At the r2SCAN + SOC level, p-type carriers in triclinic Na2Pd(SeO4)2 [P-1, triclinic] (remark: The holes are so heavy that they may hop rather than move in bands, which the calculation assumes) shows a highest power factor over relaxation time (300 K) of 3.0 ×10¹⁰ W/(m K² s), a highest power factor over relaxation time (600 K) of 1.9 ×10¹⁰ W/(m K² s) and a highest power factor over relaxation time (900 K) of 1.6 ×10¹⁰ W/(m K² s).

At the GFN1-xTB (tight binding) level, orthorhombic GaAl2P3 [Immm, orthorhombic] shows a volume of 18 Å³ per atom.

According to r2SCAN, trigonal Ge2Te3 [P-31m, trigonal] has a density of states within about 0.4 eV of the Fermi level of 0.357 states/eV per atom.

According to r2SCAN, monoclinic BaEr4Si5O17 [P2_1/m, monoclinic] has a bulk over shear modulus of 2.17, a longitudinal sound speed of 5.96 km/s, a transverse sound speed of 3.19 km/s, a mean sound speed of 3.56 km/s, a Debye temperature of 449 K and a minimum lattice thermal conductivity of 1.2 W/(m K).

At the r2SCAN + SOC level, monoclinic Sr2Ca3Sb4 [P2_1/c, monoclinic] (remark: The undoped crystal's own electrons and holes change the coefficient by 10 μV/K or more up to 10¹⁸ per cm³ at 300 K, up to 10²⁰ at 600 K and up to 10²⁰ at 900 K, and the second set's often at heavier doping and lower temperature too. Those values, of which some even have their sign reversed, hang on the gap, and on giving electrons and holes the same relaxation time. r2SCAN usually makes a gap too narrow. HSE06 gives these bands a gap of 0.52 eV) shows a undoped Seebeck coefficient with scattering by density of states (300 K) of 386 μV/K, a undoped Seebeck coefficient with scattering by density of states (600 K) of 106 μV/K and a undoped Seebeck coefficient with scattering by density of states (900 K) of -17 μV/K.

According to r2SCAN+U, orthorhombic Co2GaF7 [P2_12_12, orthorhombic] has an energy of formation of -2.6 eV per atom.

At the r2SCAN level, monoclinic Si4GeCSn2 [Pm, monoclinic] shows a mean distance from Ge to its 4 nearest neighbours of 2.390 Å and a mean distance from C to its 4 nearest neighbours of 2.166 Å.

According to r2SCAN, tetragonal CaMoRuP2 [I-4m2, tetragonal] has an energy of formation of -0.8 eV per atom.